Computed values

When ZnGa2SeS3 [P1, triclinic] is calculated with r2SCAN shifted to the HSE06 gap, the direct-transition absorption onset at α = 1 × 10⁴ cm⁻¹ is 3.27 eV, the calculated absorption onset relative to the band gap is 0.11 eV, the direct-transition absorption onset at α = 10 × 10⁴ cm⁻¹ is 4.04 eV, the coefficient of direct absorption for 589 nm light is 0.00 per μm and the η_max of an ideal 0.5 μm thick solar cell (direct transitions only) is 2.5 %.
We ran r2SCAN+rVV10 with HSE06 band edges on Fm-3m Li2S(110) on P42/mnm SnO2(110), fit 2 and found that its VBO (Li2S − SnO2) is 1.61 eV and its CBO (Li2S − SnO2) is 3.08 eV.
When Al on Y's site in YAlF6 [Fm-3m] is calculated with r2SCAN with HSE06 band edges (remark: further charges may be stable), the number of unpaired spins in charge state +1 is 1 and the number of unpaired spins in charge state 0 is 0.00.
When the francium nickel vanadium fluoride FrNiVF6 [Imma, orthorhombic] is calculated with r2SCAN+U shifted to the HSE06 gap, the refractive index n (λ → ∞) is 1.55, the electronic dielectric constant is 2.39, the real refractive index (589 nm) is 1.56, the Δn(λ → ∞) is 0.030, the birefringence at 589 nm is 0.031 and the νd is 67.
When the sodium palladium uranium sulfide NaPdUS3 [Cmcm, orthorhombic] is calculated with DFT (r2SCAN), the electron DOS mass mde is 6.9 m₀, the effective density of states in the conduction band at 300 K is 4.5e+20 cm⁻³, the splitting between the lowest CB and the next like-spin CB is 0.00 eV, the hole effective mass is 3.0 m₀, the hole DOS mass mdh is 8.1 m₀ and the valence-band effective DOS at 300 K is 5.7e+20 cm⁻³.
We ran DFT (r2SCAN) on the (1 1 1) facet of L12 ZrIr3 [Pm-3m, cubic] (ZrIr3 termination above ZrIr3) and found that its half the trace of the surface stress tensor (tensile positive) is 2.5 N/m.
When Ag2MgGeO4 [I-4, tetragonal] is calculated with r2SCAN with HSE06 band edges, the p-type doping limit above the VBM is 0.64 eV and the n-type Fermi-level limit below the conduction band edge is -0.13 eV.
When the potassium sodium niobium oxide K4NaNb5O15 [Pm, monoclinic] is calculated with r2SCANh (remark: without LO-TO splitting), the highest Γ-point phonon frequency is 911 1/cm.
We ran DFT-PBEsol on In4Al3P4Bi3 [R3m, rhombohedral] and found that its lowest optical phonon frequency at Γ (imaginary shown as negative) is 17.34 1/cm.
When the calcium aluminum niobium oxide Ca2AlNbO6 [Fm-3m, cubic] is calculated with DFT (r2SCAN), the Hill-averaged shear modulus GH is 113.7 GPa, the E_Hill is 284.7 GPa, the C11 is 348.5 GPa, the C12 is 113.4 GPa and the C44 is 111.1 GPa.
We ran AM05 on VNbSiGe [Pmm2, orthorhombic] (on the lattice of TiNbSiGe) and found that its density of electronic states g(E) within roughly 0.2 eV on either side of the Fermi level is 0.724 states/eV per atom and its ⟨vF⟩ is 4.500 10⁵ m/s.
When the palladium silver sulfide PdAg2S [Cmcm, orthorhombic] is calculated with DFT (r2SCAN), the elastic constant C44 is 20.6 GPa, the elastic constant C55 is 8.8 GPa and the elastic constant C66 is 12.9 GPa.
When a Ba2TiO4(10-1) [P2_1/c]/Cs2ZrCl6(110) [Fm-3m] stack is calculated with r2SCAN+rVV10 with HSE06 band edges, the VBO (Ba2TiO4 − Cs2ZrCl6) is 1.33 eV and the CBO (Ba2TiO4 − Cs2ZrCl6) is 2.17 eV.
We ran DFT (r2SCAN) on the strontium iridium gold germanide Sr2Ir3AuGe4 [P-4m2, tetragonal] and found that its Vzz(Sr) is 2.27 ×10²¹ V/m², its electric field gradient asymmetry η at the strontium nucleus is 0.61, its size of the Sr NMR quadrupolar coupling CQ is 16.7 MHz and its highest zero-field quadrupole resonance frequency of the Sr nuclei is 2.70 MHz.
We ran DFT-PBEsol on Yb2O2Se [P-3m1, trigonal] (remark: doubtful) and found that its formation enthalpy is -2.6 eV atom⁻¹.
When the magnesium boride MgB [Fmmm, orthorhombic] is calculated with DFT (r2SCAN) (remark: elastically unstable), the elastic constant C11 is 301 GPa, the elastic constant C12 is 28.4 GPa, the elastic constant C13 is 16.2 GPa, the elastic constant C22 is 281 GPa, the elastic constant C23 is 6.2 GPa and the elastic constant C33 is 188 GPa.
We ran r2SCAN+U shifted to the HSE06 gap on the lanthanum cobalt iridium oxide LaCoIrO6 [P312, trigonal] and found that its index of refraction at 589 nm for light polarized perpendicular to the c-axis is 3.39 and its nc(589 nm) is 3.49.
When a substitutional Cr impurity at the Mg site in Cu2MgSiSe4 [Pmn2_1, orthorhombic] (in the growth that favours it most) is calculated with r2SCAN with HSE06 band edges (remark: further charges may be stable), the formation energy ΔEf with the Fermi level at the center of the bandgap is 0.92 eV.
We ran r2SCAN+rVV10 on the yttrium rhodium selenide Y4RhSe2 [Cmcm, orthorhombic] and found that its plasma energy ħω_p is 2.27 eV, its rms band velocity at the Fermi level is 3.10 ×10⁵ m/s, its electrical resistivity times electron MFP is 31.1 ×10⁻¹⁶ Ω m², its smallest intraband plasma frequency is 1.59 eV, its maximum plasma energy ħω_p is 3.22 eV and its figure of merit ρλ along the optimal transport axis is 17.0 ×10⁻¹⁶ Ω m².
When Ru2Cu3PtAl6 intermetallic [P4/mmm, tetragonal] is calculated with TPSS (remark: doubtful: it includes the strain energy of another functional's geometry), the formation enthalpy is -0.5 eV atom⁻¹.
We ran r2SCAN+rVV10 on amorphous In78Sn22 oxide (remark: a learned potential made the glass; this method failed its lab check; its conductivities tend to be low) and found that its thermal conductivity at 100 K from Allen-Feldman theory is 0.433 W/mK, its thermal conductivity at 150 K from Allen-Feldman theory is 0.563 W/mK, its thermal conductivity at 200 K from Allen-Feldman theory is 0.652 W/mK, its thermal conductivity at 250 K from Allen-Feldman theory is 0.714 W/mK, its thermal conductivity at 400 K from Allen-Feldman theory is 0.807 W/mK and its thermal conductivity at 500 K from Allen-Feldman theory is 0.835 W/mK.
When the thorium sulfide Th2S3 [Pnma, orthorhombic] is calculated with DFT (r2SCAN), the cohesive energy is 6.36 eV atom⁻¹.
When the (0 0 1) facet of ordered Ag2Te0.5Se2.5 [I4/m, tetragonal] (Ag4TeSe5 termination above Ag4TeSe5) is calculated with DFT (r2SCAN), the work function φ is 4.9 eV.
We ran r2SCAN+U shifted to the HSE06 gap on Zn2Cr3O8 [P63mc] and found that its index of refraction at 589 nm for light polarized perpendicular to the c-axis is 3.80 and its nc(589 nm) is 2.60.